LiMnOs3 (C2/m, No. 12); DFT-r2SCAN; unit cell volume (Z = 8) 581.2 Å³; volume per atom 14.53 Å³